SrMoO3 (Ibam) / r²SCAN+U / first-order pressure coefficient of the electronic gap: -8.4 meV/GPa / calculated derivative of the band gap with respect to ln V: 1.47 eV / logarithmic volume derivative of the magnetic moment: 0.45 / B: 176 GPa
defect chalcopyrite cadmium aluminum selenide / r²SCAN+rVV10 / first-order pressure coefficient of the electronic gap: 68.5 meV/GPa / calculated derivative of the band gap with respect to ln V: -2.81 eV / calculated rate of change of the minimum vertical gap with the natural logarithm of volume: -2.81 eV / B: 41.0 GPa; vs expt.: bulk modulus 52.1 GPa (defect chalcopyrite, second-order Birch-Murnaghan fit, high-pressure X-ray diffraction)